Computed values

Task: estimate the DFT (r2SCAN) result for NaCl-type lanthanum monotelluride.
Answer: unit-cell volume 273.6 Å³ and number of formula units Z 4

Task: estimate the DFT (r2SCAN) result for NbRuPd2 (P4/mmm).
Answer: unit cell volume 59.76 Å³ and number of formula units Z 1

Task: estimate the DFT (r2SCAN) result for CsNa₃SiO₄ (P1̄).
Answer: unit cell volume 268.7 Å³ and number of atoms in the cell 18

Q: What does r²SCAN+rVV10 give for LiBC2N4 (I-42d)?
A: The conventional cell volume (32 atoms) is 332.8 Å³.

Task: estimate the hybrid DFT (HSE06) result for SrSc2Te4 (P2/m).
Answer: cell volume V (7 atoms) 235.9 Å³

Task: estimate the r²SCAN0 result for KLi₂As (R3̄m).
Answer: conventional cell volume (hexagonal axes) 278.7 Å³ and number of formula units Z 3

Task: estimate the DFT (r2SCAN) result for Ba₃SnNb₂O₉ (P3̄m1).
Answer: unit cell volume 231.9 Å³, number of atoms in the cell 15 and volume per atom 15.46 Å³

Q: What does r²SCAN+rVV10 give for Dy₅S₄F₇ (I4/mmm)?
A: The volume of the unit cell (Z = 2) is 462.1 Å³.

Task: estimate the DFT (r2SCAN) result for ZrTi₂Ge (P4₂/n).
Answer: unit cell volume (32 atoms) 593.0 Å³

Q: What does MACE-MPA-0+D3(BJ) (machine-learned potential) give for hexagonal gadolinium sesquioxide?
A: The volume of the conventional unit cell is 70.45 Å³ and the number of atoms in the cell is 5.

Q: What does PET-MAD-S 1.6 (machine-learned potential) give for Au₉HgSn₂ (C2)?
A: The unit cell volume (24 atoms) is 454.8 Å³ and the volume per atom is 18.95 Å³.

Q: What does DFT (PBEsol) give for V6RuMo (P4/mmm)?
A: The unit cell volume is 105.3 Å³, the number of atoms in the cell is 8 and the volume per atom is 13.17 Å³.

Task: estimate the rigid-ion Morse (force field) result for SrCaTi₂O₆ (Imm2).
Answer: volume of the conventional unit cell 234.1 Å³, number of formula units Z 2 and volume per atom 11.71 Å³

Task: estimate the DFT (PBE) result for Hg₃Li (P6₃/mmc).
Answer: unit cell volume 180.3 Å³ and number of formula units Z 2

Task: estimate the DFT (PBEsol) result for PbHg₄Se₅ (I4̄m2).
Answer: cell volume V 613.1 Å³ and number of atoms in the cell 20

Task: estimate the PET-OMAD-S+D3(BJ) (machine-learned potential) result for SrBaZr₂O₆ (P4/mmm).
Answer: unit cell volume (10 atoms) 140.8 Å³